DFT results

Calculations on a pair made of N substituting for C and a Si-on-C antisite (NC–SiC) in 4H-silicon carbide with r2SCAN yield a metastable (+/0) defect level above the top of the valence band of 2.64 eV and a metastable (0/-) defect level above the top of the valence band of 2.69 eV. With r2SCAN+rVV10, we obtain for Cs3GaTe3 (space group C2/m) a ΔE_hull of 15 meV atom⁻¹, a cohesive energy of 2.93 eV/atom, a ρ of 4.39 g/cm³ and a heat of formation with spin-orbit effects included of -1.087 eV/atom. Calculations on Co2Rh3Ge3 (space group Pbam) (double counting: fixed, kelvin: 600) with PBEsol+DMFT at 600 K with a fixed double counting yield a smaller of the magnetic-ion shares of the valence and conduction band edge states in DMFT, taken as 0 when no gap exists or a wide band sets it of 0.00 %. Calculations on electrons in the conduction band of bismuth selenoiodide (space group Pnma) with HSE06 + spin-orbit coupling yield a Seebeck coefficient S at T = 300 K and doping concentration 1e+18 cm⁻³ of -575 μV K⁻¹, a Seebeck coefficient S at T = 300 K and doping concentration 1e+19 cm⁻³ of -376 μV K⁻¹, a Seebeck coefficient S at T = 300 K and doping concentration 1e+20 cm⁻³ of -178 μV K⁻¹ and a Seebeck coefficient S at T = 300 K and doping concentration 1e+21 cm⁻³ of -19 μV K⁻¹. With r2SCAN, we obtain for Na2CdPb (space group F-43m) an unscreened Drude plasma frequency ħω_p of 2.51 eV, an energy of the lowest-lying plasmon of 9.16 eV, a solar absorptance of an opaque sample of 44 %, a VLT (10 nm film) of 10 % and an average interband ε₂ between 800 and 2500 nm of 22. Calculations on SrCl2 (111)/BaMg2Sb2 (0001) with r2SCAN+rVV10 with HSE06 band edges yield a VBM of SrCl2 relative to BaMg2Sb2 of -4.08 eV and a CBM of SrCl2 relative to BaMg2Sb2 of 1.41 eV. Calculations on Au4CuGa (space group Cmmm) with MACE-MPA-0 (machine-learned potential) yield a ΔEf of -0.1 eV/atom. With HSE06, we obtain for BaSrZn2Si2 (space group P-3m1) a calculated energy band gap of 0.0 eV. Calculations on MnAgF6 (space group R-3) with SevenNet-l3i5 (machine-learned potential) yield a minimum optical phonon frequency ω_min at the Γ point (imaginary modes negative) of 79.97 cm⁻¹. With r2SCAN, we obtain for Ba2AgAu2 (space group C2/m) a ρ × λ (worst axis) of 40.3 ×10⁻¹⁶ Ω m². With r2SCAN, we obtain for RbGa(SeO4)2 (space group C2/m) a Ga NQCC (absolute value) of 5.79 MHz, a frequency of the uppermost Ga NQR line of 3.18 MHz, a Vzz(Se) of -5.96 ×10²¹ V/m² and an asymmetry parameter of the electric field gradient at Se of 0.32. With r2SCAN shifted to the HSE06 gap, we obtain for CsTaV2O8 (space group P2_1/m) a long-wavelength refractive index of 1.96, an electronic contribution to the dielectric constant of 3.83, a real part of the complex refractive index at 589 nm of 2.02, a long-wavelength refractive-index anisotropy of 0.045, a birefringence value (Δn) at λ = 589 nm of 0.046 and an Abbe's number of 21. With mBEEF, we obtain for Pd6Te (space group R-3m) a mean atomic volume of 16 A^3/atom. Calculations on SrFeO2I (space group C2/m) with r2SCAN+U yield a m*e (∥ layers) of 15 m_0, an electron DOS mass mde of 10 m_0, an effective density of states in the conduction band at 300 K of 8e+20 cm⁻³, a spacing of the two lowest conduction bands in the spin channel of the CBM of 0.01 eV, an effective mass of holes of 1.0 m_0 and an in-plane hole effective mass of 0.67 m_0. Calculations on Sr6MgAg (space group I4/mmm) with r2SCAN yield a cohesive energy of 1.96 eV/atom and a ρ of 3.07 g/cm³. Calculations on Ag2CdSiSSe3 (space group Cm) (+2% biaxial strain in the (001) plane) with SevenNet-0 (machine-learned potential) (remark: without LO-TO splitting) yield an ω_max(Γ) of 432 cm⁻¹.